Computed values

CsI2 (C2/m, #12) (+2% (100) biaxial strain, out-of-plane dimension fixed) was studied in HSE06, where its calculated VBM–CBM gap equals 2.36 eV. Ca2Ag3RuO6 (C2/m, #12) was studied in HSE06, where its calculated VBM–CBM gap equals 1.94 eV. Within HSE06, Sr2Co3O8 (P-1, #2) is found to have a calculated VBM–CBM gap of 2.57 eV. Rb2CdGeTe4 (I-42m, #121) (same cell size and shape as Cs2CdGeTe4) was studied in GW (G0W0 from PBEsol), where its calculated VBM–CBM gap equals 1.94 eV. CaMg2Sb2 (P-3m1, #164) was studied in HSE06@PBE, where its calculated VBM–CBM gap equals 1.32 eV. Within RS-DDH, ordered Ba0.25Sr0.75O2 (Fmmm, #69) (-3% [001] uniaxial strain) is found to have a calculated VBM–CBM gap of 5.37 eV. Within HSE06, RbNCl (P21/c) is found to have a calculated VBM–CBM gap of 5.60 eV. Mg3Ga3N5 (R3m, #160) was studied in HSE06, where its calculated VBM–CBM gap equals 2.30 eV.